DFT results

Formula & Space group & Functional & Remark & Total magnetic moment per formula unit [μB] \\
\hline
Lu2Ni3MnGe4 & No. 115 & PBEsol+SOC & doubtful; another spin order may be lower & 1.70 \\
Ba2Cl3F13 & No. 148 & DFT-r2SCAN & - & 0.00 \\
Sr2SnC3 & No. 69 & r²SCAN+rVV10 & the magnetic order is undecided & 0.19 \\
Sc2Au2Tl & No. 127 & DFT-r2SCAN & - & 0.00 \\